Calculated properties

When Sc₃ZrAs₄ (scandium zirconium arsenide) in Cmmm is calculated with r2SCAN, the volume is 20.4 Å^3/atom.
When Ba3Fe2O5Te in P4/mmm (at 300 K) is calculated with r2SCAN, the wavenumber below which modes carry 50% of the heat in a polycrystal with 100 nm grains is 73 cm^-1 and the wavenumber below which modes carry 90% of the heat in a polycrystal with 100 nm grains is 297 cm^-1.